Calculated properties

Sc₂CuAu₂ZnAl₂ (#115) by r2SCAN -> V/N 16.5 Å3/atom
ordered Cd₀.₅Zn₀.₅Te (#8) by r2SCAN+rVV10 -> V/N 31.3 Å3/atom